Computed values

NbHSe2 (R3m); r²SCAN+rVV10; energy separation between the two highest valence bands: 0.69 eV